Calculated properties

| compound | space group | theory | remark | result |
|---|---|---|---|---|
| NbSnC2 | #164 | PBEsol | - | cell volume V (Z = 2) 114.6 Å³ |
| NbCu6Al5 | #65 | PET-MAD-S 1.6 (machine-learned potential) | doubtful: it relaxed to a cell whose proportions differ from the given one's by over 8% | unit cell volume 321.7 Å³; number of formula units Z 2; volume per atom 13.40 Å³ |
| CsCu2Cl3 | #63 | r2SCAN+rVV10 | - | unit cell volume (24 atoms) 587.0 Å³ |
| Cs8Lu3Al5O16 | #4 | r2SCAN | - | volume of the conventional unit cell (64 atoms) 1212 Å³ |
| Mg2OsRuO8 | #3 | MACE-MPA-0 (machine-learned potential) | - | unit cell volume 134.2 Å³; number of atoms in the cell 12 |
| In4GaAs4Sb | #160 | HSE06 | - | unit cell volume (hexagonal axes) 857.4 Å³; number of formula units Z 3 |
| Ca4PSbO | #107 | LDA | - | unit cell volume 314.3 Å³; number of atoms in the cell 14 |
| Ti2PtAuIn2 | P-6m2 | MACE-MPA-0 (machine-learned potential) | - | cell volume V (6 atoms) 108.7 Å³ |
| MnP-type PdSi | - | PBEsol | - | cell volume V 116.7 Å³; number of formula units Z 4 |
| Cs2KRhCl6 | #225 | PET-OMat-S (machine-learned potential) | - | unit cell volume 1260 Å³; number of atoms in the cell 40 |
| Hg4Si3GeSe4 | #8 | LDA | - | unit-cell volume 518.5 Å³; number of atoms in the cell 24 |
| Ag3Cu3Ga2 | #47 | HSE06 | - | unit cell volume (8 atoms) 119.9 Å³ |